1. LaAu4Pb3 (P4/mmm): DFT (r2SCAN) volume 25.7 Å³/atom
2. LiScP2O7 (P2_1): r2SCAN shifted to the HSE06 gap refractive index at 589 nm (nearly perpendicular to the ab plane) 1.60, refractive index at 589 nm (at 7° from a) 1.62, refractive index at 589 nm (along b) 1.62
3. Ba2PdO3 (Immm): r2SCAN with spin–orbit coupling (remark: The undoped crystal's own electrons and holes change the coefficient by 10 μV/K or more up to 10¹⁸ per cm³ at 300 K, up to 10²⁰ at 600 K and up to 10²⁰ at 900 K, and the second set's often at heavier doping and lower temperature too. Those values, of which some even have their sign reversed, hang on the gap, and on giving electrons and holes the same relaxation time. r2SCAN usually makes a gap too narrow. HSE06 gives these bands a gap of 1.70 eV) undoped Seebeck coefficient (300 K) -375 μV/K, undoped Seebeck coefficient (600 K) -246 μV/K, undoped Seebeck coefficient (900 K) -200 μV/K
4. C5H9NO2 (P2_12_12_1): r2SCAN+rVV10 field gradient Vzz (N) -5.41 ×10²¹ V/m², field gradient's asymmetry (N) 0.37, quadrupole coupling size (N) 2.67 MHz, highest NQR line (N) 2.25 MHz
5. Li4WO5 (I4): DFT-PBEsol elastic constant C44 89.32 GPa, Poisson's ratio (Hill average) 0.175, longitudinal speed of sound in a polycrystal 5.302 km/s, transverse speed of sound in a polycrystal 3.329 km/s, elastic Debye temperature 528.6 K
6. In4Te7Se3 (Pm): r2SCAN+rVV10 density 5.90 g/cm³, energy above competing phases 23 meV/atom, cohesive energy 2.96 eV/atom
7. CdSiP2 (I-42d): vdW-DF-cx elastic constant C33 105 GPa, elastic constant C44 52.8 GPa, elastic constant C66 50.2 GPa
8. CsCeIn2Br6 (R3): hybrid DFT (HSE06) sizes of the largest moments within atomic spheres (Ce) 0.99 μB